{"compound": "perovskite strontium cerate", "system": "at 300 K", "method": "r2SCAN", "lattice thermal conductivity within one 100 nm grain (a) [W/(m K)]": 1.7, "lattice thermal conductivity within one 100 nm grain (b) [W/(m K)]": 1.8, "lattice thermal conductivity within one 100 nm grain (c) [W/(m K)]": 1.8}
{"compound": "orthorhombic CdCsCuS₂", "space_group": "#67", "method": "r²SCAN with spin–orbit coupling", "valence spin splitting [meV]": 0.00, "valence spin splitting coefficient α [eV Å]": 0.00, "conduction spin splitting [meV]": 0.00, "conduction spin splitting coefficient α [eV Å]": 0.00}
{"compound": "petedunnite (CaZnSi2O6)", "space_group": "C2/c", "system": "at 300 K", "method": "r2SCAN", "lattice thermal conductivity [W/(m K)]": 5.2, "isotopically pure lattice thermal conductivity [W/(m K)]": 5.3, "lattice thermal conductivity in 100 nm grains [W/(m K)]": 4.1, "lattice thermal diffusivity [mm²/s]": 2.1, "isochoric heat capacity [MJ/(m³ K)]": 2.55, "heat capacity weighted anharmonic linewidth percent of frequency": 2.0}
{"compound": "tetragonal Rh₈Ta", "space_group": "#139", "method": "PBEsol", "density of states within about 0.2 eV of the Fermi level [states/eV per atom]": 1.132}